Hf6C2N3 (space group P-31m) by DFT (r2SCAN) → volume of the unit cell 142.9 Å³, number of atoms in the cell 11
Al2AsP (space group #115) by DFT (PBE) → volume of the unit cell 88.82 Å³, number of formula units Z 1
orthorhombic perovskite BaTiO3 by DFT (LDA) → volume of the unit cell 123.8 Å³, number of formula units Z 2
Co3In2O8 (space group C2/m) by HSE12 → volume of the unit cell (Z = 2) 266.4 Å³
BaMgCdAs2 (space group I-4m2) by r2SCAN+rVV10 → volume of the unit cell 257.4 Å³, number of atoms in the cell 10
Al2BSb3 (space group #119) by RPBE → volume of the unit cell 320.5 Å³, number of formula units Z 2, volume per atom 26.71 Å³
InGa3P2Bi2 (space group #38) by DFT (LDA) → volume of the unit cell 419.3 Å³, number of formula units Z 2, volume per atom 26.20 Å³
Ag3SnF7 (space group R3m) by DFT (PBEsol) → volume of the unit cell (hexagonal axes, 33 atoms) 451.6 Å³, volume per atom 13.68 Å³
SrPbHfTiO6 (space group #82) by MACE-MPA-0 (machine-learned potential) → volume of the unit cell (20 atoms) 264.9 Å³
alpha-AgGaO2 (space group R-3m) by DFT (PBEsol) → volume of the unit cell (hexagonal axes, Z = 3) 142.9 Å³
W5SiN6 (space group P3m1) by DFT (r2SCAN) → volume of the unit cell (12 atoms) 134.9 Å³
Ni4Sb2O9 (space group Cc) by r2SCAN+U → volume of the unit cell 637.8 Å³, number of formula units Z 4
Mg-Cd-Hf-Ni compound Mg3CdHf4Ni6 (space group #6) by DFT (PBEsol) → volume of the unit cell 225.4 Å³, number of formula units Z 1
LiIn2BiS2 (space group I-4m2) by optB88-vdW → volume of the unit cell (12 atoms) 336.6 Å³
zinc-blende HgTe by DFT (PBE) → volume of the unit cell 297.6 Å³, number of formula units Z 4, volume per atom 37.19 Å³
rubidium copper silver carbide Rb2CuAgC4 (space group #139) by DFT (r2SCAN) → volume of the unit cell (16 atoms) 413.1 Å³, volume per atom 25.82 Å³
barium tin germanide BaSnGe2 (space group #63) by DFT (r2SCAN) → volume of the unit cell (16 atoms) 449.6 Å³
gadolinium magnesium oxide Gd2Mg2O5 (space group #166) by DFT (r2SCAN) → volume of the unit cell (hexagonal axes) 357.8 Å³, number of formula units Z 3, volume per atom 13.25 Å³
cadmium mercury telluride CdHgTe2 (space group #156) by DFT (PBE) → volume of the unit cell 145.5 Å³, number of formula units Z 1
Fe4Ir4Mn4Al3Ga (space group #215) by hybrid DFT (HSE06) (remark: doubtful) → volume of the unit cell 224.3 Å³, number of formula units Z 1
MoNbCN (space group Pm) by DFT (r2SCAN) → volume of the unit cell 85.20 Å³, number of formula units Z 2, volume per atom 10.65 Å³
HfTcSb (space group F-43m) by DFT (r2SCAN) → volume of the unit cell (Z = 4) 254.8 Å³
rhombohedral NiF3 (space group R-3c) by DFT (PBE) → volume of the unit cell (hexagonal axes, Z = 6) 273.1 Å³
Ti-Co-Al compound TiCo6Al5 (space group #65) by EAM (force field) → volume of the unit cell (Z = 2) 319.9 Å³, volume per atom 13.33 Å³